DFT results

When Cr on Al's site in SrAl2O4 (P63) (site 6c at 0.02 0.34 0.31) is calculated with r2SCAN with HSE06 band edges, the zero-phonon line for hole capture in charge state 0 is 3.54 eV, the reorganisation energy λ for hole capture by a centre of charge 0 is 1.61 eV, the avg. phonon energy (h⁺ capture at q = 0) is 70 meV, the lower-bound estimate of the Huang–Rhys parameter S for hole trapping in charge state 0 is 22.9, the ΔEb (classical, nonradiative hole capture, q = 0) is 0.58 eV and the PL peak position for radiative hole capture by the 0 charge state is 1.93 eV.
We ran DD-RSH-CAM on a Li_i center in orthorhombic MoO3 (remark: further charges may be stable) and found that its zero-phonon line for hole capture in charge state 0 is 3.82 eV, its reorganisation energy λ for hole capture by a centre of charge 0 is 1.01 eV, its avg. phonon energy (h⁺ capture at q = 0) is 85 meV, its lower-bound estimate of the Huang–Rhys parameter S for hole trapping in charge state 0 is 11.9, its ΔEb (classical, nonradiative hole capture, q = 0) is 1.97 eV and its PL peak position for radiative hole capture by the 0 charge state is 2.81 eV.
We ran r2SCAN with HSE06 band edges on an Ir_Y center in IrY3O6 (R-3) and found that its zero-phonon line for hole capture in charge state -2 is 1.95 eV, its reorganisation energy λ for hole capture by a centre of charge -2 is 0.56 eV, its avg. phonon energy (h⁺ capture at q = -2) is 46 meV, its lower-bound estimate of the Huang–Rhys parameter S for hole trapping in charge state -2 is 12.1, its ΔEb (classical, nonradiative hole capture, q = -2) is 0.86 eV and its PL peak position for radiative hole capture by the -2 charge state is 1.39 eV.
When a Sr_Ba center in Ba2NH (R-3m) is calculated with r2SCAN with HSE06 band edges, the ZPL energy for electron capture by the +4 charge state is 1.43 eV and the E_rel (e⁻ capture at q = +4) is 1.08 eV.
We ran r2SCAN+rVV10 with HSE06 band edges on Mg vacancy in Mg2Cd3TeS4 (I-4m2) (remark: further charges may be stable) and found that its ZPL energy for electron capture by the -1 charge state is 1.23 eV, its E_rel (e⁻ capture at q = -1) is 0.53 eV, its avg. phonon energy (e⁻ capture at q = -1) is 25 meV, its Huang–Rhys factor (lower bound) for electron capture in the -1 charge state is 20.9, its classical barrier for nonradiative electron capture in the -1 charge state is 0.23 eV and its peak emission energy Eem for electron capture at charge -1 (if radiative) is 0.70 eV.
We ran r2SCAN+rVV10 with HSE06 band edges on a N_O center in C11H10O3 (P21) (site at 0.21 1.0 0.91, multiplicity 2, Wyckoff letter a) and found that its zero-phonon line for hole capture in charge state -1 is 1.65 eV, its reorganisation energy λ for hole capture by a centre of charge -1 is 0.52 eV, its avg. phonon energy (h⁺ capture at q = -1) is 85 meV, its ΔEb (classical, nonradiative hole capture, q = -1) is 0.61 eV, its PL peak position for radiative hole capture by the -1 charge state is 1.12 eV and its 300 K emission peak width (FWHM) for capture of a VBM hole by the -1 charge state is 0.51 eV.
We ran r2SCAN+rVV10 with HSE06 band edges on a S_O center in C2H10N2O6P2Zn2 (P21/c) (atomic position 4e: 0.01, 0.67, 0.5) and found that its ZPL energy for electron capture by the +1 charge state is 5.97 eV, its E_rel (e⁻ capture at q = +1) is 0.84 eV, its avg. phonon energy (e⁻ capture at q = +1) is 83 meV, its classical barrier for nonradiative electron capture in the +1 charge state is 7.78 eV, its peak emission energy Eem for electron capture at charge +1 (if radiative) is 5.12 eV and its PL FWHM (300 K, electron capture, initial charge +1) is 0.65 eV.
We ran r2SCAN with HSE06 band edges on F on S's site in Ag2CdSiSe2S2 (C2) and found that its zero-phonon line for hole capture in charge state -1 is 1.12 eV, its reorganisation energy λ for hole capture by a centre of charge -1 is 0.28 eV, its avg. phonon energy (h⁺ capture at q = -1) is 26 meV, its lower-bound estimate of the Huang–Rhys parameter S for hole trapping in charge state -1 is 10.9, its ΔEb (classical, nonradiative hole capture, q = -1) is 0.62 eV and its PL peak position for radiative hole capture by the -1 charge state is 0.84 eV.
We ran r2SCAN with HSE06 band edges on S vacancy in Sr2P2S6 (P21/c) (site 4e at 0.36 0.5 0.26) (remark: further charges may be stable) and found that its ZPL energy for electron capture by the +1 charge state is 3.47 eV, its E_rel (e⁻ capture at q = +1) is 0.83 eV, its avg. phonon energy (e⁻ capture at q = +1) is 40 meV, its Huang–Rhys factor (lower bound) for electron capture in the +1 charge state is 20.6, its classical barrier for nonradiative electron capture in the +1 charge state is 2.10 eV and its peak emission energy Eem for electron capture at charge +1 (if radiative) is 2.64 eV.
When Li on Sr's site in SrZr(PO4)2 (P-1) is calculated with r2SCAN with HSE06 band edges (remark: further charges may be stable), the ZPL energy for electron capture by the 0 charge state is 4.44 eV, the E_rel (e⁻ capture at q = 0) is 1.49 eV, the avg. phonon energy (e⁻ capture at q = 0) is 81 meV, the Huang–Rhys factor (lower bound) for electron capture in the 0 charge state is 18.4, the classical barrier for nonradiative electron capture in the 0 charge state is 1.45 eV and the peak emission energy Eem for electron capture at charge 0 (if radiative) is 2.94 eV.
We ran r2SCAN with HSE06 band edges on a S_F center in YOF (P21/c) (remark: further charges may be stable) and found that its ZPL energy for electron capture by the 0 charge state is 4.80 eV, its E_rel (e⁻ capture at q = 0) is 1.36 eV, its avg. phonon energy (e⁻ capture at q = 0) is 50 meV, its Huang–Rhys factor (lower bound) for electron capture in the 0 charge state is 27.4 and its peak emission energy Eem for electron capture at charge 0 (if radiative) is 3.44 eV.
We ran r2SCAN with HSE06 band edges on Sn on Al's site in wurtzite AlN (P63mc) and found that its zero-phonon line for hole capture in charge state -1 is 4.44 eV, its reorganisation energy λ for hole capture by a centre of charge -1 is 1.09 eV, its avg. phonon energy (h⁺ capture at q = -1) is 63 meV, its lower-bound estimate of the Huang–Rhys parameter S for hole trapping in charge state -1 is 17.4, its ΔEb (classical, nonradiative hole capture, q = -1) is 2.57 eV and its PL peak position for radiative hole capture by the -1 charge state is 3.35 eV.